With HSE06, we obtain for rhombohedral MgIn4As4Se (space group R3m) a calculated lowest direct band-gap energy E_dir of 0.462 eV.
Calculations on triclinic C6H2B2Cl2O4 (space group P-1) (at 4 GPa) with DD-RSH-CAM yield a calculated lowest direct band-gap energy E_dir of 5.929 eV.
Calculations on the (11-20) rhombohedral MgCdSeTe surface (space group R3m) (11.0 Å film) with HSE06 yield a calculated lowest direct band-gap energy E_dir of 2.511 eV.
Calculations on trigonal Cd3ZnS2Te2 (space group P3m1) with HSE06 yield a calculated lowest direct band-gap energy E_dir of 1.050 eV.